Computed values

At the r²SCAN+rVV10 level, Fe2Ru2V3(0001) surface (R-3m) (17.7 Å thin film) (remark: doubtful) shows a work function of 4.26 eV.
According to r²SCAN+rVV10, In2Ni2La(110) surface (I4/mmm) (non-spin-polarized) has a work function of 3.95 eV.
At the r2SCAN meta-GGA level, Co16Nb6Si7 G phase(100) surface (terminated by half a layer of Si over Nb) shows a work function of 4.65 eV.
At the r2SCAN meta-GGA level, GaCoMn(101) surface (I4mm) (terminated by half a layer of Mn over Ga) shows a work function of 3.93 eV.
According to HISS, Zn2CuRh3(010) surface (Cmmm) (18.9 Å thin film) has a work function of 4.92 eV.
According to r2SCAN meta-GGA, the (310) surface of Ti6TaRe2 (C2/m) has a work function of 4.52 eV.
According to r2SCAN meta-GGA, the (010) surface of Ca3YTi4O12 (Pm) (ending in 2 O over 2 Ti) has a work function of 3.03 eV.
According to r²SCAN+rVV10, the (010) surface of HgSnSe (Cmme) (ending in SnSe over Hg) has a work function of 4.19 eV.
According to r2SCAN meta-GGA, CoTe2(100) surface (C2/m) (9.6 Å thin film) has a work function of 4.93 eV.
According to r2SCAN meta-GGA, the (0001) surface of NiCu (R-3m) (ending in Cu over Ni) has a work function of 4.93 eV.
According to r2SCAN meta-GGA, the (101) surface of WGe2 (I4/mmm) (ending in Ge over W) has a work function of 4.93 eV.
At the TM level, Au2Sb(0001) surface (P63/mmc) (8.6 Å thin film) shows a work function of 4.71 eV.
At the r2SCAN meta-GGA level, the (10-10) surface of EuZnGe (P63/mmc) (ending in 2 Eu over ZnGe) shows a work function of 2.43 eV.
According to r2SCAN meta-GGA, InZn2Ti(111) surface (P4/mmm) has a work function of 4.27 eV.
At the r2SCAN meta-GGA level, L12 Pd3Sc(110) surface (terminated by ScPd over 2 Pd) shows a work function of 3.66 eV.
According to r2SCAN meta-GGA, Au3SrBa4(100) surface (Cc) (terminated by half a layer of Ba over Au) has a work function of 2.42 eV.